First-principles data

We ran TASK on trigonal ordered BaSn2Te2.5Se0.5 (P-3m1) and found that its calculated band-gap energy is 1.0 eV.
We ran r²SCAN+rVV10 with HSE06 band edges on a Fd-3m ZnAl2O4(100)/I-4 ZnGa2Te4(100) junction and found that its VBO (ZnAl2O4 relative to ZnGa2Te4) is -3.73 eV and its CBO (ZnAl2O4 relative to ZnGa2Te4) is 0.769 eV.
We ran r²SCAN+rVV10 on triclinic C8H9N3O2S2 (P-1) and found that its C24 is 2.9 GPa, its C25 is 3.7 GPa, its C26 is 5.0 GPa, its C34 is 0.4 GPa, its C35 is 4.3 GPa and its C36 is 2.6 GPa.
When a neutral missing Hf atom (v_Hf) in monoclinic ordered HfSn0.5Ge0.5O4 (C2/m) (36-atom cell) is calculated with hybrid DFT (HSE06), the calculated electronic gap between occupied and empty levels is 1.948 eV, the total magnetization of the cell is 4 μB and the maximum local spin moment is 0.748 μB.
When a (1 0 -1) slab of monoclinic InSb2S4Cl (C2/m) (SCl termination above Sb) is calculated with r²SCAN+rVV10, the calculated Eg,surf is 1.77 eV.
When La6Mg5Sb (Cmmm) is calculated with DFT (r2SCAN) (remark: metallic, and in good metals electrons carry most of the heat), the B/G ratio is 1.87, the longitudinal speed of sound is 3.70 km s⁻¹, the speed of sound (transverse waves) is 2.07 km s⁻¹, the Debye sound velocity vD is 2.30 km s⁻¹, the ΘD is 218 K and the minimum lattice thermal conductivity is 0.44 W/m-K.
We ran hybrid DFT (HSE06) on orthorhombic ordered Cs0.5Rb0.5Li2As0.5P0.5 (Pmm2) and found that its unit cell dimension a is 4.407 Å, its b-axis length is 6.928 Å, its unit-cell parameter c is 6.576 Å, its volumetric mass density is 2.911 g/cm3 and its average nearest-neighbour interatomic distance is 2.756 Å.
We ran DFT (r2SCAN) on a neutral S vacancy (site 1 of 3) in Cs2Y2S3Te (P3m1) (32-atom cell) and found that its average outward displacement of the defect's nearest neighbors is 0.035 Å and its maximum atomic displacement in the host lattice is 0.035 Å.
We ran revTPSS on tetragonal Ru2LaSiP (I4mm) and found that its D(E) averaged from about 0.2 eV below to about 0.2 eV above EF is 0.430 states/eV per atom.
When monoclinic Ga3AlN3P (Cm) is calculated with DFT (r2SCAN), the volume per atom is 13 Å³ per atom.
When trigonal PtMgTeO6 (P-31c) is calculated with DFT (r2SCAN), the highest polar longitudinal optical phonon frequency is 706 cm-1.
When rhombohedral Pu2SeF4 (R-3m) is calculated with r²SCAN+U, the volume per atom is 16 Å³ per atom.